At the HSE06 level, beta-Ge3N4 (P63/m) shows a magnetic moment of 0.00 μB per atom. At the r2SCAN+U level, BaMn4O8 (I4/m) shows a magnetic moment of 1.08 μB per atom. At the r2SCAN level, Mg$_{2}$ZnO$_{3}$ (Cmc2$_{1}$) shows a magnetic moment of 0.00 μB per atom. According to revPBE, Cu3Mg(OH)6Cl2 (P-3m1) (remark: in its own antiferromagnetic order) has a magnetic moment of 0.00 μB per atom. According to r2SCAN+rVV10, YbOBr (P4/nmm) has a magnetic moment of 0.33 μB per atom. According to r2SCAN+U, MnSnSb$_{2}$O$_{8}$ (Cmmm) has a magnetic moment of 0.00 μB per atom. According to rev-vdW-DF2, CoC$_{2}$N$_{2}$S$_{2}$ (C2/m) (at 2 GPa) has a magnetic moment of 0.14 μB per atom. At the HSE06 level, RaSrTi$_{2}$O$_{6}$ (P4/mmm) shows a magnetic moment of 0.00 μB per atom. At the r2SCAN+U level, CoAlPaO$_{6}$ (P312) shows a magnetic moment of 0.00 μB per atom. According to r2SCAN, Ba$_{2}$PdOsO$_{6}$ (C2/m) has a magnetic moment of 0.00 μB per atom. According to r2SCAN+rVV10, CsRuHBr$_{6}$ (P-1) has a magnetic moment of 0.00 μB per atom. According to HSE06, TiPt2CoGe2 (P-6m2) (at 6 GPa) has a magnetic moment of 0.35 μB per atom. According to BEEF-vdW, Fe4ZnGa3 (R-3m) has a magnetic moment of 0.52 μB per atom. At the r2SCAN level, ScMnFeGe2 (I-4m2) shows a magnetic moment of 1.03 μB per atom. At the r2SCAN level, BaScSn (P4/nmm) shows a magnetic moment of 0.00 μB per atom. At the HSE06 level, CoAu$_{2}$CuSn$_{2}$ (Immm) (-1.5% uniaxial strain along [100]) (remark: not the ground state) shows a magnetic moment of 0.32 μB per atom.